First-principles data

PET-MAD-S 1.6 (machine-learned potential) gives In$_3$PAsSb (space group P3m1) a lowest ω$_{opt}$(Γ) (< 0 if imaginary) of 26.29 cm-1.

r²SCAN+rVV10 gives Gd2GeAt2 (space group P-3m1) an E$_{exf}$ per unit area of 15.0 meV/Å^2, an exfoliation energy per atom of 48 meV/atom and an exfoliation energy for a more favorable stacking order of 15.3 meV/Å^2.

r²SCAN+rVV10 predicts that InGaO$_3$ (10-12) [P6$_3$/mmc] covered by ScPt (110) [Pm-3m] (remark: this method failed a lab check: work of separation) has a work of separation of 2.65 J m⁻².

HSE06 fit to orders, Monte Carlo predicts that Fe$_3$O$_2$F$_5$ (space group P2$_1$/c) (transition: Néel) has a Néel temperature T$_N$ from a fit to HSE06 energies of magnetic orderings of 302 K.

r²SCAN+rVV10 shifted to the HSE06 gap predicts that Cs$_2$BiSb$_2$ (space group Fmmm) has an a-axis refractive index at 589 nm of 3.99, a refractive index for 589 nm light polarised parallel to the b-axis of 2.49 and a refractive index for 589 nm light polarised parallel to the c-axis of 3.99.

r²SCAN gives YAgSe$_2$ (space group P-42$_1$m) (absolute temperature 300 K) a lattice thermal conductivity (k$_L$) of 1.5 W/m·K, a lattice thermal conductivity κ$_{pure}$ of isotopically pure material of 1.5 W/m·K, a lattice thermal conductivity κ$_L$ for 100 nm grains of 1.1 W/m·K, a phonon thermal diffusivity D$_{ph}$ of 0.94 mm²/s, a volumetric heat capacity at constant volume of 1.63 MJ/(m³ K) and a specific-heat-weighted anharmonic phonon linewidth in percent of frequency of 3.9.

r²SCAN with HSE06 band edges predicts that a missing Tb atom (v$_\text{Tb}$) in TbSF (space group P4/nmm) (remark: further charges may be stable) has a ZPL of the conduction-band-to-defect transition (initial charge state -2) of 1.02 eV, a lattice reorganization energy λ (e⁻ capture, initial q = -2) of 0.60 eV, an average vibrational quantum for electron capture by a centre of charge -2 of 31 meV, a Huang–Rhys factor (lower bound) for electron capture in the -2 charge state of 19.2 and a classical NMP barrier (e⁻ capture, initial charge state -2) of 0.07 eV.

r²SCAN gives DyPd2Si2 (space group No. 139) an rms Fermi velocity √⟨v_F²⟩ of 0.70 ×10⁶ m/s, a ħω_ln of 16 meV, an Allen–Dynes root-mean-square phonon frequency ω$_2$ of 23 meV, an EPC constant λ × second moment of the phonon energy ⟨ω²⟩ of 200 meV², a median phonon energy weighted by α²F(ω)/ω of 13 meV and a maximum phonon energy of 57 meV.